Calculated properties

## W2OsB2 (tungsten osmium boride) in Pnnm, #58
r²SCAN results
rigidity modulus: 170 GPa
Young modulus: 442 GPa

## Sc5As2Se2 in Cmce, #64
r²SCAN results
rigidity modulus: 42.7 GPa
Young modulus: 109 GPa
Poisson's ratio σ: 0.27
theoretical density: 5.00 g/cc
bulk modulus: 79.9 GPa
universal anisotropy index A^U: 0.96

## La2CoPd3Ge4 in P4mm
r²SCAN results
rigidity modulus: 41.4 GPa
Young modulus: 112 GPa
Poisson's ratio σ: 0.35
theoretical density: 8.41 g/cc
bulk modulus: 121 GPa
universal anisotropy index A^U: 1.1

## intermetallic InSnBi in R3m, #160
r²SCAN+rVV10 results
rigidity modulus: 21 GPa
Young modulus: 55 GPa

## intermetallic Sr2La2Bi3 in I213, #199
r²SCAN+rVV10 results
rigidity modulus: 22 GPa
Young modulus: 56 GPa

## hexagonal YInO3 in P63cm, #185
r²SCAN results
rigidity modulus: 64 GPa
Young modulus: 170 GPa

## Nd(NO3)(SO4)·3H2O in P21/m
r²SCAN+rVV10 results
rigidity modulus: 20.2 GPa
Young modulus: 52.2 GPa
Poisson's ratio σ: 0.29
theoretical density: 3.14 g/cc
bulk modulus: 36.2 GPa
universal anisotropy index A^U: 0.91

## Tb5Au2Sb (terbium gold antimonide) in I4/mcm, #140
r²SCAN results
rigidity modulus: 27.2 GPa
Young modulus: 72.2 GPa
Poisson's ratio σ: 0.33
theoretical density: 10.2 g/cc
bulk modulus: 69.4 GPa
universal anisotropy index A^U: 0.60

## C14 TiZn2
r²SCAN results
rigidity modulus: 78.2 GPa
Young modulus: 192 GPa
Poisson's ratio σ: 0.23
theoretical density: 6.70 g/cc
bulk modulus: 118 GPa
universal anisotropy index A^U: 0.01

## intermetallic LaY2Al in P4/mmm, #123
r²SCAN results
rigidity modulus: 26.6 GPa
Young modulus: 65.9 GPa
Poisson's ratio σ: 0.24
theoretical density: 4.85 g/cc
bulk modulus: 42.1 GPa
universal anisotropy index A^U: 3.5

## Mg2Rh4GaGe (magnesium rhodium gallium germanide) in P4/mmm, #123
r²SCAN results
rigidity modulus: 93.1 GPa
Young modulus: 238 GPa
Poisson's ratio σ: 0.28
theoretical density: 9.04 g/cc
bulk modulus: 179 GPa
universal anisotropy index A^U: 0.00

## intermetallic CoRu in Pmma, #51
r²SCAN results
rigidity modulus: 131 GPa
Young modulus: 334 GPa
Poisson's ratio σ: 0.28
theoretical density: 11 g/cc
bulk modulus: 249 GPa
universal anisotropy index A^U: 0.21

## Ba2LaFe3O8 in P4/mmm
r²SCAN+U results
rigidity modulus: 71.7 GPa
Young modulus: 184 GPa
Poisson's ratio σ: 0.28
theoretical density: 6.21 g/cc
bulk modulus: 137 GPa
universal anisotropy index A^U: 0.63

## CsPtO2 in Cmcm
r²SCAN+rVV10 results
rigidity modulus: 12.5 GPa
Young modulus: 33.4 GPa
Poisson's ratio σ: 0.33
theoretical density: 6.28 g/cc
bulk modulus: 21.1 GPa
universal anisotropy index A^U: 8.8

## Y2PtGe2 in C2/m
r²SCAN results
rigidity modulus: 55.0 GPa
Young modulus: 140 GPa
Poisson's ratio σ: 0.27
theoretical density: 8.24 g/cc
bulk modulus: 101 GPa
universal anisotropy index A^U: 0.21

## YZr2N3 (yttrium zirconium nitride) in P-3m1, #164
r²SCAN results
rigidity modulus: 157 GPa
Young modulus: 385 GPa
Poisson's ratio σ: 0.22
theoretical density: 6.79 g/cc
bulk modulus: 231 GPa
universal anisotropy index A^U: 0.10

## La2ZnNiO6 (lanthanum zinc nickel oxide) in R-3, #148
r²SCAN+U results
rigidity modulus: 62 GPa
Young modulus: 166 GPa

## LaWMoSi2C in Pmmm, #47
r²SCAN results
rigidity modulus: 115 GPa
Young modulus: 285 GPa
Poisson's ratio σ: 0.24
theoretical density: 8.23 g/cc
bulk modulus: 178 GPa
universal anisotropy index A^U: 0.23

## Mg4Cu3 in P6/mmm
r²SCAN results
rigidity modulus: 41.6 GPa
Young modulus: 104 GPa
Poisson's ratio σ: 0.25
theoretical density: 4.16 g/cc
bulk modulus: 69.6 GPa
universal anisotropy index A^U: 0.34

## Co3ZnN in Pm-3m
r²SCAN results
rigidity modulus: 110 GPa
Young modulus: 282 GPa
Poisson's ratio σ: 0.28
theoretical density: 8.27 g/cc
bulk modulus: 218 GPa
universal anisotropy index A^U: 0.29

## K2CoS2 (potassium cobalt sulfide) in Ibam, #72
r²SCAN+rVV10 results
rigidity modulus: 12.8 GPa
Young modulus: 33.8 GPa
Poisson's ratio σ: 0.32
theoretical density: 2.67 g/cc
bulk modulus: 31.6 GPa
universal anisotropy index A^U: 1.2

## intermetallic Y2InAl2 in Cmmm, #65
r²SCAN results
rigidity modulus: 45 GPa
Young modulus: 112 GPa

## intermetallic Hf3Co2Cu in P4/mmm, #123
r²SCAN results
rigidity modulus: 71.9 GPa
Young modulus: 185 GPa
Poisson's ratio σ: 0.29
theoretical density: 12.3 g/cc
bulk modulus: 145 GPa
universal anisotropy index A^U: 0.05

## Sr2CaAsN in P4/mmm
r²SCAN+rVV10 results
rigidity modulus: 47.5 GPa
Young modulus: 112 GPa
Poisson's ratio σ: 0.18
theoretical density: 4.14 g/cc
bulk modulus: 57.9 GPa
universal anisotropy index A^U: 0.17